{"formula": "TiNi2Si6", "sg": "P-3m1", "case": "-3% biaxial strain in the (0001) plane", "xc": "r2SCAN", "calculated band gap [eV]": 0.00}
{"formula": "YAgCuSn", "sg": "F-43m", "xc": "HSE06", "calculated band gap [eV]": 0.00}
{"formula": "AuAg8", "sg": "I4/mmm", "case": "ε_biax = +1% in the (001) plane", "xc": "OFR2", "calculated band gap [eV]": 0.00}
{"formula": "SrBaO4", "sg": "C2", "case": "on the lattice of SrCaO4", "xc": "DD-r2SCANH", "calculated band gap [eV]": 5.67}
{"formula": "Ba2Au2AsP", "sg": "P-6m2", "xc": "HSE06", "calculated band gap [eV]": 0.00}
{"formula": "rock-salt MgSe", "sg": "Fm-3m", "case": "+2.4% uniaxial strain along [001]", "xc": "TASK", "calculated band gap [eV]": 3.99, "measured": "unstrained MgSe (zincblende, F-43m): band gap 4.0 eV"}
{"formula": "Ba2Pt5Ag5", "sg": "Pmmm", "xc": "r2SCAN", "calculated band gap [eV]": 0.00}
{"formula": "Cs2LiRh3F12", "sg": "R-3m", "xc": "HSE06", "calculated band gap [eV]": 3.46}
{"formula": "Hf6HgBiPb", "sg": "P-6", "xc": "r2SCAN+rVV10", "calculated band gap [eV]": 0.00}
{"formula": "Y3NiGa2", "sg": "Pnma", "xc": "r2SCAN", "calculated band gap [eV]": 0.00}
{"formula": "Tl5Br4F", "sg": "I4/mmm", "xc": "HSE06", "calculated band gap [eV]": 2.46}
{"formula": "Ti3CrNi12", "sg": "P4/mmm", "xc": "r2SCAN", "calculated band gap [eV]": 0.00}
{"formula": "Sc7Ru3", "sg": "C2/m", "xc": "r2SCAN", "calculated band gap [eV]": 0.00}
{"formula": "Sc2NS", "sg": "R-3m", "xc": "r2SCAN", "calculated band gap [eV]": 0.00}
{"formula": "Ba2Cu2Si", "sg": "R-3m", "xc": "r2SCAN+rVV10", "calculated band gap [eV]": 0.00}
{"formula": "V2Pt3", "sg": "I4/mmm", "xc": "r2SCAN", "calculated band gap [eV]": 0.00}